DFT results

crystal, space group, system, functional, remark, result
film of Nb₃Ir on Ge(110), -, -, r²SCAN, -, specific interfacial energy 0.85 J m-2
As₂Se₂S, #12, "selenium antisite on the arsenic site, site 4i at 0.11 0 0.42, in the growth that favours it most", r2SCAN+rVV10 with HSE06 band edges, -, formation energy at the VBM for charge state +1 0.30 eV; formation energy at the VBM for charge state 0 0.68 eV; formation energy at the VBM for charge state -1 1.16 eV; formation energy at the VBM for charge state -2 2.00 eV; formation energy at the VBM for charge state -3 2.54 eV
SrRhPb, #12, -, r²SCAN, -, rhodium 4d occupation number per atom 8.6; barycentre of the filled part of the Rh 4d band referenced to the Fermi energy -1.95 eV; lead 6s occupation number per atom 1.7; barycentre of the filled part of the Pb 6s band referenced to the Fermi energy -8.84 eV; lead 6p occupation number per atom 3.0; barycentre of the filled part of the Pb 6p band referenced to the Fermi energy -2.25 eV
La₆FeSn₂S₁₄, #143, -, r²SCAN, -, density-of-states mass of conduction electrons 4.9 m₀; effective density of states at the conduction band edge at room temperature 2.7e+20 per cm³; energy separation to the next conduction band of the same spin 0.30 eV; energy distance to the bottom of the conduction band of opposite spin 0.58 eV; effective hole mass 7.0 m₀; hole DOS effective mass 4.2 m₀
a-Al₀.₅N₀.₅, -, "substitutional gadolinium on the aluminum site, mean over sites, Fermi level at the valence band's top, against hcp Gd and fcc Al", r²SCAN, the same calculation in HSE06 failed its lab check in oxides; a learned potential made the glass, formation energy of the +1 charge state 0.98 eV; formation energy of the 0 charge state 1.03 eV; formation energy of the -1 charge state 3.72 eV
MgMo₂O₇, #15, neutral missing oxygen atom, r²SCAN, -, net moment change per monovacancy (ΔM_vac) 0.00 μB
ordered Hg₀.₅Cd₀.₅S, #33, -, r2SCAN + SOC, "The undoped crystal's own electrons and holes change the coefficient by 10 μV/K or more up to 10¹⁹ per cm³ at 900 K, and the second set's often at heavier doping and lower temperature too. Those values hang on the gap, and on giving electrons and holes the same relaxation time. r2SCAN usually makes a gap too narrow. HSE06 gives these bands a gap of 1.33 eV", a-axis electrical conductivity per relaxation time σ/τ of the undoped material at 600 K 0.0041 ×10¹⁸ per Ω m s; a-axis electrical conductivity per relaxation time σ/τ of the undoped material at 900 K 0.078 ×10¹⁸ per Ω m s; relaxation-time-normalized electrical conductivity of the undoped crystal parallel to the b axis at 900 K 0.078 ×10¹⁸ per Ω m s; intrinsic electrical conductivity in the c direction divided by the relaxation time at 600 K 0.0043 ×10¹⁸ per Ω m s; intrinsic electrical conductivity in the c direction divided by the relaxation time at 900 K 0.082 ×10¹⁸ per Ω m s
CuInSiS4, I-4, -, r²SCAN, -, "lowest ω_opt(Γ) (< 0 if imaginary) 84.49 cm-1; average electronic part of the relative permittivity 6.220; mean phonon thermal conductivity κ_ph at a temperature of 300 K 7.547 W/(m·K); κ_L (⊥ c, 300 K) 6.782 W/(m·K); κ_L,c(300 K) 9.076 W/(m·K); lattice thermal conductivity (κ_xx + κ_yy + κ_zz)/3 at room temperature with one isotope per element 7.596 W/(m·K)"
ordered Sr₀.₅Ca₀.₅, #129, -, r²SCAN, -, spectral width of the hyperbolic regime 0.00 eV; average interband ε₂ between 800 and 2500 nm 23
Sr₄AgGa₃, #25, -, r²SCAN, -, stiffness matrix element C11 62.3 GPa; stiffness matrix element C12 22.1 GPa; stiffness matrix element C13 19.3 GPa; stiffness matrix element C22 42.6 GPa; stiffness matrix element C23 28.2 GPa; stiffness matrix element C33 39.0 GPa
YPdZn2, Cmcm, "(010) surface, ending in Y over 2 Zn", r²SCAN, -, WF 3.05 eV
KNaAsSe₃, #63, -, r2SCAN+rVV10, -, unscreened Drude plasma frequency ħω_p 2.60 eV; minimum Drude plasma frequency over polarization directions 0.09 eV; lowest plasmon excitation energy 1.80 eV; onset of interband transitions 1.01 eV; optical transparency window width ΔE above the plasmon 0.00 eV; solar absorptance of an opaque sample 72 %